First-principles data

- ScNiAg3Bi3 (Amm2): r2SCAN+rVV10 volume of the conventional unit cell 3589 Å³, number of formula units Z 20
- Fe-Pt-Co compound Fe$_{2}$Pt$_{3}$Co (No. 123): DFT-r2SCAN volume of the conventional unit cell (6 atoms) 82.37 Å³
- LaFe2GeSi (I4mm): DFT-r2SCAN volume of the conventional unit cell (10 atoms) 177.2 Å³, volume per atom 17.72 Å³
- hexagonal diamond (C): GFN1-xTB (tight binding) volume of the conventional unit cell (4 atoms) 22.32 Å³
- Pd-Ga compound Pd$_{2}$Ga (No. 62): DFT-r2SCAN volume of the conventional unit cell (12 atoms) 175.2 Å³
- Nb4BPO2 (P-3m1): DFT-PBE volume of the conventional unit cell 102.4 Å³, number of atoms in the cell 8, volume per atom 12.80 Å³
- Cs-Au-Bi compound Cs$_{2}$AuBi (No. 63): DFT-r2SCAN volume of the conventional unit cell 715.1 Å³, number of atoms in the cell 16, volume per atom 44.70 Å³
- MoBO3 (R-3c): r2SCAN+U volume of the conventional unit cell (hexagonal axes) 304.8 Å³, number of atoms in the cell 30